Calculated properties

HfPb2 in P4/nmm; LDA (VWN); density of states within about 0.2 eV of the Fermi level: 0.732 states/eV per atom
hexagonal IrCo5 in P-62m; DFT (PBEsol); density of states within about 0.2 eV of the Fermi level: 1.196 states/eV per atom; spin polarisation near the Fermi level: -9.27 %; shear modulus (Hill average): 129.4 GPa; Young's modulus (Hill average): 329.9 GPa; elastic constant C11: 429.9 GPa; elastic constant C12: 173.6 GPa
tetragonal NpFe2Si2 in I4/mmm, +4.5% biaxial strain in the (001) plane; DFT (LDA); density of states within about 0.2 eV of the Fermi level: 3.272 states/eV per atom; largest spin moment on one atom: 0.000 μB
tetragonal CaZn4 in I4/mmm; MS1; density of states within about 0.2 eV of the Fermi level: 0.472 states/eV per atom
orthorhombic Ta3Mo5 in Imm2, +2% biaxial strain in the (100) plane, other dimensions held; OFR2; density of states within about 0.2 eV of the Fermi level: 0.535 states/eV per atom
cubic ZrGe in Fm-3m; DFT (r2SCAN); density of states within about 0.2 eV of the Fermi level: 0.217 states/eV per atom; mean Fermi velocity: 5.085 10⁵ m/s; Drude plasma energy (mean over directions): 2.658 eV; resistivity times mean free path, ρλ (mean over directions): 38.94 10⁻¹⁶ Ω m²
trigonal PtCoCu2Al6 in P3m1; WC; density of states within about 0.2 eV of the Fermi level: 0.237 states/eV per atom
tetragonal Au2AgSb in P4/mmm; DFT (PBEsol); density of states within about 0.2 eV of the Fermi level: 0.311 states/eV per atom; mean Fermi velocity: 10.25 10⁵ m/s
rhombohedral WCu5 in R32; DFT (r2SCAN); density of states within about 0.2 eV of the Fermi level: 0.500 states/eV per atom; spin polarisation near the Fermi level: 29.95 %; largest spin moment on one atom: 0.698 μB
rhombohedral BaIrRh2In4 (10-10) in R-3m, 3.9 Å film; hybrid DFT (HSE06) (remark: doubtful); density of states within about 0.2 eV of the Fermi level: 0.375 states/eV per atom
tetragonal V8Au in I4/mmm, -1% uniaxial strain along [001]; DFT (r2SCAN); density of states within about 0.2 eV of the Fermi level: 0.947 states/eV per atom; energy relative to the unstrained cell: 0.838 meV/atom; uniaxial stress, positive in tension: -1.881 GPa
tetragonal Ta2Si in I4/mcm, +1.6% uniaxial strain along [110]; hybrid DFT (HSE06); density of states within about 0.2 eV of the Fermi level: 0.387 states/eV per atom
rhombohedral Ti2V3Rh in R-3m; hybrid DFT (HSE06); density of states within about 0.2 eV of the Fermi level: 0.291 states/eV per atom; shear modulus (Hill average): 82.98 GPa; Young's modulus (Hill average): 218.4 GPa; elastic constant C11: 285.7 GPa; elastic constant C12: 132.0 GPa; elastic constant C13: 156.0 GPa
monoclinic BaCuSn (110) in C2/m, 8.3 Å film; optB86b-vdW; density of states within about 0.2 eV of the Fermi level: 0.772 states/eV per atom
orthorhombic Ir5Pt in Cmmm, +2% biaxial strain in the (001) plane, other dimensions held; DFT (PBEsol); density of states within about 0.2 eV of the Fermi level: 1.068 states/eV per atom; energy relative to the unstrained cell: 28.16 meV/atom; mean in-plane stress, positive in tension: 14.93 GPa
CuAgHgSnSe2Te2 in C2, +0.8% biaxial strain in the (010) plane; DFT (PBEsol); density of states within about 0.2 eV of the Fermi level: 0.103 states/eV per atom; energy relative to the unstrained cell: 0.523 meV/atom; mean in-plane stress, positive in tension: 0.354 GPa